hexagonal Mo4AuGeC2 in P-6m2 by PET-OMAD-S (machine-learned potential) -> cell volume V 106.5 Å³, number of atoms in the cell 8, volume per atom 13.32 Å³
MgCdSi2As4 in I-4 by r2SCAN -> cell volume V 378.3 Å³, number of formula units Z 2
monoclinic KCoMnCl5 in C2/c by r2SCAN+U+rVV10 -> cell volume V 814.1 Å³, number of formula units Z 4, volume per atom 25.44 Å³
orthorhombic NbTiO4 in Cmmm by MACE-MPA-0 (machine-learned potential) -> cell volume V 138.3 Å³, number of atoms in the cell 12, volume per atom 11.52 Å³
trigonal Cd3Hg3Be5ZnS12 in P31m by PBE -> cell volume V 492.5 Å³, number of formula units Z 1
tetragonal Zn3FeO4 in P-4m2 by r2SCAN+U -> cell volume V 95.76 Å³, number of atoms in the cell 8, volume per atom 11.97 Å³
LaCuSe2 in C2/m by PBEsol -> cell volume V 399.1 Å³, number of atoms in the cell 16, volume per atom 24.94 Å³
tetragonal CoTeO in P4/nmm by HSE12s (remark: doubtful) -> cell volume V (6 atoms) 115.1 Å³
monoclinic Se4Br2 in C2 by r2SCAN+rVV10 -> cell volume V (12 atoms) 348.1 Å³
tetragonal MgPt4PdSb in P4/mmm by HSE06 -> cell volume V 117.5 Å³, number of formula units Z 1
tetragonal In3BP4 in P-4m2 by PBEsol -> cell volume V (Z = 1) 171.0 Å³, volume per atom 21.37 Å³
MgHg2Zn3O6 in C2 by PBEsol -> cell volume V (24 atoms) 324.4 Å³